Simulation summary

1. tetragonal HfZr₄Zn₃ [P4/mmm]: DFT (r2SCAN) average QTAIM charge of Hf 0.02 e, average QTAIM charge of Zr 0.83 e, average QTAIM charge of Zn -1.12 e